Computed values

Ag3NpSe4 (space group C2/m) by r²SCAN => conventional cell volume 368.5 Å³, number of atoms in the cell 16, volume per atom 23.03 Å³
cubic BaSnO$_3$ (space group Pm$\bar{3}$m) by PBE => conventional cell volume (5 atoms) 72.80 Å³
rhombohedral Na$_4$ZnSb$_2$ (space group R$\bar{3}$m) by PBEsol => conventional cell volume (hexagonal axes, 21 atoms) 663.0 Å³
NaLaTi2O6 (space group Pmc21) by r²SCAN => conventional cell volume 232.2 Å³, number of formula units Z 2
monoclinic FeCrVO$_7$ (space group C2/m) by r²SCAN+U => conventional cell volume 575.6 Å³, number of formula units Z 4
monoclinic TaPt$_7$Si$_8$ (space group Pm) by MACE-MPA-0 (machine-learned potential) => conventional cell volume 246.1 Å³, number of atoms in the cell 16
Ga7P4As3 (space group R3) by PET-MAD-S 1.6 (machine-learned potential) => conventional cell volume (hexagonal axes, Z = 3) 894.2 Å³
rhombohedral Li$_3$PdSc$_3$O$_8$ (space group R$\bar{3}$m) by r²SCAN => conventional cell volume (hexagonal axes, Z = 3) 478.8 Å³
triclinic Sr$_3$LaBi$_4$Cu$_2$O$_{12}$ (space group P1) by r²SCAN+rVV10 => conventional cell volume 344.1 Å³, number of formula units Z 1
orthorhombic Mg$_5$Cd$_3$Se$_8$ (space group P222) by WC => conventional cell volume 432.6 Å³, number of formula units Z 1
cubic perovskite PbHfO$_3$ by PBEsol => conventional cell volume (5 atoms) 70.17 Å³
cubic ordered NiAl$_{1.5}$In$_{0.5}$ (space group Pn$\bar{3}$m) by MS1 => conventional cell volume (12 atoms) 193.2 Å³, volume per atom 16.10 Å³
rhombohedral SrSnO$_3$ (space group R$\bar{3}$) by PBEsol => conventional cell volume (hexagonal axes, Z = 6) 440.9 Å³
ScIn5S4 (space group Pm) by r²SCAN+rVV10 => conventional cell volume 1774 Å³, number of atoms in the cell 70, volume per atom 25.34 Å³
triclinic Ca$_2$(CN$_2$)F$_2$ (space group P$\bar{1}$) by HSE06 => conventional cell volume (Z = 1) 94.92 Å³, volume per atom 13.56 Å³
Pd4PtSe (space group C2/m) by MACE-MPA-0 (machine-learned potential) => conventional cell volume (12 atoms) 189.0 Å³
trigonal GeGaAsSe (space group P3m1) by r²SCAN+D3(BJ) => conventional cell volume 97.69 Å³, number of formula units Z 1
rhombohedral SnBi$_2$Se$_2$Te$_2$ (space group R3m) by r²SCAN+rVV10 => conventional cell volume (hexagonal axes) 658.7 Å³, number of formula units Z 3
orthorhombic K$_2$ZnO$_2$ (space group Ibam) by r²SCAN => conventional cell volume 333.8 Å³, number of formula units Z 4, volume per atom 16.69 Å³
hexagonal Nd$_3$TiSb$_5$ (space group P6$_3$/mcm) by r²SCAN+rVV10 => conventional cell volume 477.5 Å³, number of formula units Z 2
orthorhombic Cs$_2$Zn$_3$Se$_4$ (space group Ibam) by PBE => conventional cell volume (Z = 4) 1079 Å³, volume per atom 29.98 Å³
orthorhombic Sc$_2$PSe (space group Pmmn) by optB86b-vdW => conventional cell volume (Z = 2) 154.8 Å³
rhombohedral Hf$_2$Nb$_2$N$_3$ (space group R$\bar{3}$m) by r²SCAN => conventional cell volume (hexagonal axes, 21 atoms) 263.8 Å³
orthorhombic HfTaCP (space group Pnnm) by PBEsol => conventional cell volume 221.9 Å³, number of formula units Z 4
Ba2AlNbO6 (space group Fm-3m) by PET-OMat-S (machine-learned potential) => conventional cell volume (Z = 4) 525.9 Å³, volume per atom 13.15 Å³
RhSn2 (space group I4/mcm) by LDA => conventional cell volume (12 atoms) 226.9 Å³, volume per atom 18.91 Å³
olivine-type Tm$_2$ZnS$_4$ by vdW-DF2 => conventional cell volume (28 atoms) 694.4 Å³
Mg2Cd4SeSTe4 (space group Cm, no. 8) by HSE06 => conventional cell volume 760.2 Å³, number of atoms in the cell 24, volume per atom 31.67 Å³
hexagonal LaCuP (space group P$\bar{6}$m2) by r²SCAN+rVV10 => conventional cell volume 59.61 Å³, number of atoms in the cell 3, volume per atom 19.87 Å³
Zr5TiO2 (space group P21) by r²SCAN => conventional cell volume 276.0 Å³, number of formula units Z 2, volume per atom 17.25 Å³
hexagonal LaScO$_3$ (space group P$\bar{6}$m2) by PET-OMAD-S (machine-learned potential) => conventional cell volume (Z = 1) 93.16 Å³
tetragonal Tl$_2$SnTe$_5$ (space group I4/mcm) by r²SCAN+rVV10 => conventional cell volume 1068 Å³, number of atoms in the cell 32